C7H7IO4 (P-1) | SevenNet-0+D3(BJ) (machine-learned potential) (remark: doubtful: it relaxed to a cell whose proportions differ from the given one's by over 8%) | cell volume 446.2 Å³ | number of formula units Z 2